DFT results

With PBEsol+DMFT, we obtain for Cd1 Ni1 Rh1 Sn1 (space group F$\bar{4}$3m, #216) a γ of 6.636 mJ/(mol K²).

Calculations on Ag3 Ba2 Sr2 (space group C2/m, #12) with r2SCAN meta-GGA yield an energy above the hull (EAH) of 74 meV/atom, an energy of cohesion of 2.49 eV/atom, a density of states at the Fermi level of 0.71 per eV per atom, an unrenormalised electronic heat capacity coefficient of 11.76 mJ/(mol K²) and a mass density of 4.44 g cm⁻³.

Calculations on B1 Ta1 Te1 (space group R$\bar{3}$m, #166) with r2SCAN+rVV10 yield an energy above the hull (EAH) of 70 meV/atom, an energy of cohesion of 6.26 eV/atom, a density of states at the Fermi level of 0.15 per eV per atom, an unrenormalised electronic heat capacity coefficient of 1.08 mJ/(mol K²), a mass density of 10.47 g cm⁻³ and a formation energy E$_f$ calculated with spin–orbit coupling (SOC) of -0.541 eV/atom.

With r2SCAN, harmonic, at constant volume, we obtain for Fe31 Sr1 (space group Fm$\bar{3}$m, #225) an isochoric heat capacity at 298 K from r2SCAN harmonic lattice dynamics of 736 J/(mol K).

With r2SCAN+rVV10, we obtain for Ba1 Mg1 Te2 (space group Pnma, #62) a constant-volume heat capacity at 50 K of 54.0 J/(mol K), a constant-volume heat capacity at 100 K of 80.0 J/(mol K), a constant-volume heat capacity at 200 K of 93.6 J/(mol K), a constant-volume heat capacity at 298 K of 96.8 J/(mol K), a constant-volume heat capacity at 600 K of 99.2 J/(mol K) and a constant-volume heat capacity at 1000 K of 99.6 J/(mol K).

With r2SCAN, harmonic, we obtain for forsterite (magnesium orthosilicate) (Mg2SiO4) a ratio of the frequencies just above and just below the lowest phonon gap in r2SCAN (1 for a gapless spectrum) of 1.27, an E$_{ZPE}$ (r2SCAN) of 87.2 meV/atom and a vibrational entropy S$_{vib}$ at 298 K (r2SCAN) of 93.1 J/(mol K). Measurements on it find a standard entropy of 94.1 J/(mol K) (forsterite (α), 298 K, calorimetry).

With r2SCAN+rVV10, we obtain for La3 Mg1 N1 (space group Cmmm, #65) an energy above the hull (EAH) of 24 meV/atom, an energy of cohesion of 4.56 eV/atom, a density of states at the Fermi level of 0.82 per eV per atom, an unrenormalised electronic heat capacity coefficient of 9.65 mJ/(mol K²) and a mass density of 5.48 g cm⁻³.

Calculations on a two-dimensional (2D) nanosheet of VSe$_2$ (vanadium diselenide) (space group Cmce, #64) (number of layers: 4) with PBEsol+DMFT yield a γ of 16.512 mJ/(mol K²).